According to r²SCAN + SOC, ZrTi$_4$Se$_8$ [R-3m, #166] has a total spin magnetisation (μ₀M_spin) of 0.05 T.
At the r²SCAN+rVV10 level, GdDyS$_2$Cl$_2$ [Pmm2, #25] shows a total magnetization excluding the 4f moments of dysprosium of 0.00 μB per formula unit.
According to HSE06, Ag$_2$MnSiSe$_4$ [I-42m, #121] has a calculated E$_g$ of 1.84 eV.
At the HSE06 level, Zr$_3$RhZn$_3$Ge$_2$ [P-62m, #189] shows a mean density of states in a window of roughly ±0.2 eV centred on E$_F$ of 0.221 states/eV per atom.